Calculated properties

At the rVV10 level, TlBiTe2 [R-3m] shows a volume of 36.6 Å3/atom.